At the r2SCAN meta-GGA level, YZn4Ga2 (space group Cmmm) shows an electrons per atom (filled shells, Y 4d) of 2.3, a band centre from the Fermi level (filled shells, Y 4d) of -2.55 eV, an electrons per atom (filled shells, Zn 3d) of 10, a band centre from the Fermi level (filled shells, Zn 3d) of -7.93 eV, an electrons per atom (filled shells, Ga 4s) of 1.3 and a band centre from the Fermi level (filled shells, Ga 4s) of -7.30 eV.
At the DFT (PBEsol) level, Pd3Te2 (space group R32) shows a density of 9.18 g/cm³, an energy above competing phases of -33 meV/atom and a states at Fermi level of 0.33 per eV per atom. In the lab, Pd3Te2 (Rh3Te2 type, Cmcm) shows a density of 9.87 g/cm³ (X-ray density, X-ray diffraction).
At the r²SCAN with HSE06 band edges level, the point defect N$_{Al}$ in triclinic Al$_{11}$NO$_{15}$ (space group P1, No. 1) (site 1a at 0.52 0.24 0.86, in the growth that favours it most) (remark: further charges may be stable) shows a formation energy with Fermi level at valence band top (charge -4) of 24.53 eV.
At the r²SCAN+U level, trigonal Ac$_{3}$CuMn$_{2}$O$_{9}$ (space group P$\bar{3}$m1, No. 164) shows a net magnetic moment of 0.40 μB per atom.
According to r²SCAN+U+rVV10, Ni3Ge2O5(OH)4 (space group P31m) has a mean electron effective mass of 0.47 electron masses.
At the r2SCAN meta-GGA level, cubic InMoZr$_{2}$ (space group Fm$\bar{3}$m, No. 225) shows a formation energy of -0.19 eV per atom.
At the DFT (PBEsol) level, tetragonal Ba$_{2}$P (space group I4$_{1}$/amd, No. 141) shows a lowest optical phonon at the zone centre (negative if imaginary) of 41.96 cm⁻¹.
At the r2SCAN meta-GGA level, hexagonal Cu$_{3}$Ge$_{2}$SiZr$_{3}$ (space group P$\bar{6}$2m, No. 189) shows a resistivity at 300 K of 111.2 μΩ cm.